Calculated properties

tetragonal Al2AsBi in I-42d was studied in HSE06, where its complexity factor of the holes in HSE06 equals 0.8, its hole mass in HSE06, in the lightest direction equals 0.31 mₑ, its hole mass in HSE06, in the heaviest direction equals 0.54 mₑ, its least vertical distance from the holes' band to the next, near its edge, in HSE06 equals 0.09 eV, its assured complexity factor of the holes in HSE06 equals 0.8 and its assured density-of-states mass of the holes in HSE06 equals 0.38 mₑ.

tetragonal AlCu2InSe4 in I-4 was studied in HSE06, where its complexity factor of the holes in HSE06 equals 1.5, its hole mass in HSE06, in the lightest direction equals 0.86 mₑ, its hole mass in HSE06, in the heaviest direction equals 1.01 mₑ, its least vertical distance from the holes' band to the next, near its edge, in HSE06 equals 0.01 eV, its assured complexity factor of the holes in HSE06 equals 1.5 and its assured density-of-states mass of the holes in HSE06 equals 1.25 mₑ.